Q: What does PBEsol give for rock-salt silver(I) fluoride?
A: The unit cell volume (8 atoms) is 116.2 Å³.